Simulation summary

LaSbO4 (No. 15) by r²SCAN => rms atomic displacement of lanthanum per Cartesian direction at 298 K 0.068 Å, rms atomic displacement of antimony per Cartesian direction at 298 K 0.059 Å, rms atomic displacement of oxygen per Cartesian direction at 298 K 0.081 Å
CaZn2As2 (P-3m1) by r²SCAN => rms atomic displacement of calcium per Cartesian direction at 298 K 0.099 Å, rms atomic displacement of zinc per Cartesian direction at 298 K 0.105 Å, rms atomic displacement of arsenic per Cartesian direction at 298 K 0.086 Å